DFT results

We ran DD-RSH-CAM on cubic Ag₃SO₄F [P4̄3m] (-3.6% biaxial (001) strain at constant perpendicular cell length) and found that its calculated electronic band gap is 4.35 eV.
When rhombohedral K₄Er₃ScO₈ [R3̄m] is calculated with HSE06 (remark: 4f levels left out), the calculated electronic band gap is 5.50 eV.